{"formula": "LiAl7Si2N10", "sg": "P2_1, monoclinic", "xc": "DFT (r2SCAN)", "unit cell volume [Å³]": 807.2, "number of atoms in the cell": 80, "volume per atom [Å³]": 10.09}
{"formula": "C8H15AlN4O8P2", "sg": "P-1", "xc": "r²SCAN+rVV10", "cell volume V (76 atoms) [Å³]": 721.2}
{"formula": "Ag2HgSnS3Se", "sg": "Cm, monoclinic", "xc": "PET-OMAD-S+D3(BJ) (machine-learned potential)", "volume of the unit cell [Å³]": 380.9, "number of atoms in the cell": 16}
{"formula": "Al5PAs4", "sg": "I-4m2, tetragonal", "xc": "DFT (r2SCAN)", "unit cell volume [Å³]": 447.9, "number of atoms in the cell": 20, "volume per atom [Å³]": 22.39}
{"formula": "NbW", "sg": "P21/m", "xc": "DFT-PBE", "unit-cell volume [Å³]": 67.77, "number of atoms in the cell": 4, "volume per atom [Å³]": 16.94}
{"formula": "ruthenium vanadium niobium oxide RuV2NbO8", "sg": "C2/m, monoclinic", "xc": "DFT-PBE", "unit cell volume [Å³]": 254.8, "number of formula units Z": 2, "volume per atom [Å³]": 10.62}
{"formula": "Zr2HfTiGe4Si4", "sg": "C2, monoclinic", "xc": "PET-OMat-S (machine-learned potential)", "volume of the conventional unit cell [Å³]": 405.6, "number of formula units Z": 2, "volume per atom [Å³]": 16.90}
{"formula": "calcium nickel oxide CaNiO3", "sg": "Pm-3m, cubic", "xc": "DFT-PBEsol", "remark": "doubtful", "unit cell volume (Z = 1) [Å³]": 50.86, "volume per atom [Å³]": 10.17}
{"formula": "Sr2ZnCdC4N8", "sg": "Amm2", "xc": "DFT (r2SCAN)", "volume of the conventional unit cell (32 atoms) [Å³]": 487.9}
{"formula": "strontium magnesium tetrafluoride", "sg": "P2_1, monoclinic", "xc": "PBE0", "cell volume V (Z = 12) [Å³]": 965.5}
{"formula": "lithium erbium telluride LiErTe2", "sg": "I4_1/amd, tetragonal", "xc": "r²SCAN+rVV10", "unit-cell volume (Z = 4) [Å³]": 449.1}
{"formula": "strontium rhodium iridium germanide SrRhIrGe2", "sg": "I-4m2, tetragonal", "xc": "vdW-DF-cx", "unit cell volume (10 atoms) [Å³]": 189.0}
{"formula": "In3Al4As4Bi3", "sg": "R3m, rhombohedral", "xc": "DFT-PBEsol", "cell volume (hexagonal axes) [Å³]": 1213, "number of formula units Z": 3}
{"formula": "HfSnO4", "sg": "Pmmm", "xc": "r²SCAN+rVV10", "unit cell volume (12 atoms) [Å³]": 147.1}
{"formula": "hcp cobalt metal", "xc": "DFT (r2SCAN)", "volume of the unit cell [Å³]": 21.20, "number of atoms in the cell": 2, "volume per atom [Å³]": 10.60}
{"formula": "Sc2Ni2In intermetallic", "sg": "P4/mbm, tetragonal", "xc": "r²SCAN+rVV10", "cell volume (Z = 2) [Å³]": 166.9}